* GaMoO<sub>4</sub> (space group I4<sub>1</sub>md, tetragonal): r2SCAN+U bulk elastic modulus 221 GPa
* Ag5Ga2Al2 (space group C2/m): DFT (r2SCAN) mean atoms-in-molecules (AIM) charge on Ag -0.31 e, mean atoms-in-molecules (AIM) charge on Ga -0.01 e, mean atoms-in-molecules (AIM) charge on Al 0.77 e
* C<sub>2</sub>H<sub>7</sub>N<sub>3</sub>S<sub>2</sub> (space group P-1, triclinic): rVV10 Voigt–Reuss–Hill shear modulus 10.61 GPa, VRH-averaged elastic modulus E 27.71 GPa, Poisson's ratio (Voigt–Reuss–Hill average) 0.306
* CaRhF6 (space group P312): DFT (r2SCAN) bulk elastic modulus 47 GPa
* KCuMgS<sub>2</sub> (space group P2/c, monoclinic): DFT (r2SCAN) E<sub>f</sub> -1.18 eV atom⁻¹
* CaMgGe (space group P-62m, hexagonal), mobile holes (h⁺): r2SCAN + SOC (remark: The undoped crystal's own electrons and holes change the coefficient by 10 μV/K or more up to 10¹⁸ per cm³ at 300 K, up to 10¹⁹ at 600 K and up to 10²⁰ at 900 K, and the second set's often at heavier doping and lower temperature too. Those values, of which some even have their sign reversed, hang on the gap, and on giving electrons and holes the same relaxation time. r2SCAN usually makes a gap too narrow. HSE06 gives these bands a gap of 0.24 eV) Seebeck coefficient α for a doping density of 1e+18/cm³ at 900 K -68 μV/K, Seebeck coefficient α for a doping density of 1e+19/cm³ at 900 K 8 μV/K, Seebeck coefficient α for a doping density of 1e+20/cm³ at 900 K 174 μV/K, Seebeck coefficient α for a doping density of 1e+21/cm³ at 900 K 100 μV/K
* Ca2HfO4 (space group Pbam), N on O's site, site 4g at 0.23 0.04 0, in the growth that favours it most: r2SCAN with HSE06 band edges formation energy with the Fermi level at midgap 1.29 eV
* Ta2TiSi3C6 (space group P3m1), B substituting for C (site 5 of 6), 1 in 18: DFT-PBEsol substitutional energy 1.31 eV
* sulvanite-type copper tantalum telluride, H interstitial defect: r2SCAN+rVV10 with HSE06 band edges (+/0) donor level above the valence band 0.52 eV, (+/0) donor level below the conduction band 1.19 eV, (0/-) acceptor level above the valence band 0.90 eV, (0/-) acceptor level below the conduction band 0.82 eV
* NaTa<sub>2</sub>Si<sub>4</sub>N<sub>8</sub> (space group Pnnm, orthorhombic): DFT (r2SCAN) bulk elastic modulus 139 GPa
* P63/mmc AuSn(10-10) on P63/mmc InSe(0001): r2SCAN+rVV10 (remark: this method failed a lab check: work of separation) work of interfacial separation 0.30 J/m2
* Sr<sub>4</sub>Ag (space group Fdd2, orthorhombic): DFT (r2SCAN) minimum Sr–Ag interatomic distance 3.14 Å
* Ti<sub>3</sub>Zn<sub>3</sub>C (space group Fd-3m, cubic): DFT (r2SCAN) electric field gradient (EFG) V<sub>zz</sub> at titanium nuclei -7.43 ×10²¹ V/m², EFG asymmetry (Ti) 0.13, absolute value of eQV_zz/h at the titanium nucleus 44.4 MHz, highest NQR transition frequency for Ti 9.49 MHz, electric field gradient (EFG) V<sub>zz</sub> at carbon nuclei -0.27 ×10²¹ V/m², EFG asymmetry (C) 0.00
* beta-hafnium molybdate, +3% strain applied along the [100] axis: AM05 calculated E<sub>g</sub> (direct) 3.085 eV
* InTeI (space group P21/c), at 300 K: r2SCAN+rVV10 intragrain lattice thermal conductivity along a for a grain size of 100 nm 0.35 W m-1 K-1, phonon thermal conductivity in the b direction inside one 100 nm grain 0.68 W m-1 K-1, c-axis lattice thermal conductivity of a single 100 nm grain 0.72 W m-1 K-1
* Rb<sub>2</sub>Cu<sub>3</sub>InF<sub>12</sub> (space group C2/m, monoclinic): DFT (r2SCAN) D(E<sub>F</sub>) 0.070 per eV per atom